Computed values

HSE06, with the vacuum from r²SCAN+rVV10 run on (010) TlYZnS₃ surface (Cmcm) finished: surface IP (HSE06, most stable facet) = 4.99 eV
HSE06, as a correction to r²SCAN+rVV10 run on (100) Ag₂HgSnTe₂Se₂ surface (C2) finished: surface IP (HSE06, most stable facet) = 5.20 eV, E_vac − EC (HSE06) = 4.68 eV
HSE06, as a correction to r²SCAN run on (001) CsLaTh₂O₆ surface (P2₁/m) finished: surface IP (HSE06, most stable facet) = 2.75 eV, E_vac − EC (HSE06) = -1.70 eV